Computed values

| Formula | Symmetry | System | Method | γ_surf [J/m²] |
|---|---|---|---|---|
| KAg2Te2 | P21/m | (10-1) surface | r2SCAN+rVV10 | 0.42 |